DFT-r2SCAN gives CoAu3Zn4 (space group P4/mmm) an E_hull of 39 meV per atom, a cohesive energy per atom of 2.76 eV/atom, an electronic density of states at the Fermi level N(E_F) of 0.26 per eV per atom, a band value of the electronic specific heat coefficient of 4.80 mJ/(mol K²), a ρ of 12.83 g/cm³ and a heat of formation with spin-orbit effects included of -0.157 eV/atom. DFT-r2SCAN predicts that hexagonal La2Al3Ge (space group P-6m2) has an E_hull of 21 meV per atom, a cohesive energy per atom of 4.40 eV/atom, an electronic density of states at the Fermi level N(E_F) of 0.42 per eV per atom, a band value of the electronic specific heat coefficient of 5.88 mJ/(mol K²) and a ρ of 4.84 g/cm³. DFT-r2SCAN predicts that monoclinic LaYCo2Ge2C (space group Cm) has an E_hull of 23 meV per atom, a cohesive energy per atom of 5.27 eV/atom, an electronic density of states at the Fermi level N(E_F) of 0.47 per eV per atom, a band value of the electronic specific heat coefficient of 7.84 mJ/(mol K²) and a ρ of 6.92 g/cm³. DFT-r2SCAN gives tetragonal Ba2LaTeO6 (space group I4/m) an E_hull of 139 meV per atom, a cohesive energy per atom of 5.30 eV/atom, an electronic density of states at the Fermi level N(E_F) of 0.26 per eV per atom, a band value of the electronic specific heat coefficient of 6.2 mJ/(mol K²), a ρ of 6.33 g/cm³ and a heat of formation with spin-orbit effects included of -2.565 eV/atom. DFT-r2SCAN gives orthorhombic Cs2Zn2F7 (space group Cmmm) an E_hull of 58 meV per atom, a cohesive energy per atom of 3.47 eV/atom, an electronic density of states at the Fermi level N(E_F) of 0.11 per eV per atom, a band value of the electronic specific heat coefficient of 2.8 mJ/(mol K²) and a ρ of 4.50 g/cm³. DFT-r2SCAN predicts that tetragonal SrNiRuGe2 (space group I-4m2) has an E_hull of 0.0 meV per atom, a cohesive energy per atom of 4.64 eV/atom, an electronic density of states at the Fermi level N(E_F) of 0.31 per eV per atom, a band value of the electronic specific heat coefficient of 3.60 mJ/(mol K²) and a ρ of 7.03 g/cm³. DFT-r2SCAN predicts that tetragonal Ca2Ni3AgSb4 (space group P-4m2) has an E_hull of 79 meV per atom, a cohesive energy per atom of 3.61 eV/atom, an electronic density of states at the Fermi level N(E_F) of 0.37 per eV per atom, a band value of the electronic specific heat coefficient of 8.8 mJ/(mol K²), a ρ of 6.77 g/cm³ and a heat of formation with spin-orbit effects included of -0.487 eV/atom. DFT-r2SCAN gives monoclinic ZrV5P3 (space group P21/m) an E_hull of 2 meV per atom, a cohesive energy per atom of 5.35 eV/atom, an electronic density of states at the Fermi level N(E_F) of 0.43 per eV per atom, a band value of the electronic specific heat coefficient of 9.00 mJ/(mol K²) and a ρ of 5.96 g/cm³.